| crystal | symmetry | case | method | remark | result |
|---|---|---|---|---|---|
| amorphous Al<sub>42.86</sub>N<sub>14.29</sub>O<sub>42.86</sub> | - | Ga substituting for Al (GaAl), site-to-site average | HSE06 | this method failed its lab check in oxides; a learned potential made the glass; often metastable | acceptor ionization energy (0/1−) 4.84 eV; (0/1−) level's depth below the conduction band minimum -0.27 eV |
| InCdAgS<sub>3</sub> | Cm, #8 | Sn substituting for In (SnIn) | HSE06 | further charges may be stable | (1+/0) level relative to the valence band maximum 1.23 eV; donor ionization energy (1+/0) 0.02 eV |